At the r²SCAN level, YAg3Ge in P4mm shows a volume of the conventional unit cell of 102.3 Å³, a number of formula units Z of 1 and a volume per atom of 20.47 Å³.
At the MACE-MPA-0 (machine-learned potential) level, MgSnCSe in Pmm2 shows a volume of the conventional unit cell (4 atoms) of 82.33 Å³.
At the rev-vdW-DF2 level, HfSnS2SeTe in P1 shows a volume of the conventional unit cell (12 atoms) of 315.6 Å³.
According to MACE-MPA-0 (machine-learned potential), ScTlS2O8 in P-3m1 has a volume of the conventional unit cell of 201.5 Å³, a number of formula units Z of 1 and a volume per atom of 16.79 Å³.
According to r²SCAN, Ba5Ag in C2/m has a volume of the conventional unit cell (Z = 2) of 664.0 Å³ and a volume per atom of 55.33 Å³.
At the HSE level, LiCdAlTe3 in Cm shows a volume of the conventional unit cell (12 atoms) of 379.2 Å³.
According to PET-MAD-S 1.6+D3(BJ) (machine-learned potential), CdAl2GeO6 in R3 has a volume of the conventional unit cell (hexagonal axes, Z = 3) of 286.6 Å³.
According to PET-OMat-S (machine-learned potential), Ag2TlFeS4 in I-4 has a volume of the conventional unit cell of 378.0 Å³, a number of atoms in the cell of 16 and a volume per atom of 23.62 Å³.
At the r²SCAN level, Cu2AlBSe4 in I-4 shows a volume of the conventional unit cell (Z = 2) of 307.2 Å³ and a volume per atom of 19.20 Å³.
According to PBE+D3(BJ), CdHgI4 in P-4m2 has a volume of the conventional unit cell of 241.5 Å³ and a number of formula units Z of 1.
At the GGA-PBEsol level, HfNb2Ni6Ga3 in Immm shows a volume of the conventional unit cell of 314.7 Å³ and a number of formula units Z of 2.
According to MACE-MPA-0+D3(BJ) (machine-learned potential), Al2In2GaP5 in Pm has a volume of the conventional unit cell (20 atoms) of 448.3 Å³.
At the r²SCAN+rVV10 level, C11H19Cl4N3O2Sn in P-1 shows a volume of the conventional unit cell of 867.2 Å³ and a number of formula units Z of 2.
According to PBE+D3(BJ), WVS4 in P-6m2 has a volume of the conventional unit cell of 101.6 Å³ and a number of formula units Z of 1.
According to r²SCAN+rVV10, RaNiSe3 in P63/mmc has a volume of the conventional unit cell of 251.0 Å³, a number of atoms in the cell of 10 and a volume per atom of 25.10 Å³.
At the MACE-MPA-0 (machine-learned potential) level, chalcopyrite MgSnAs2 in I-42d shows a volume of the conventional unit cell of 455.1 Å³, a number of formula units Z of 4 and a volume per atom of 28.44 Å³.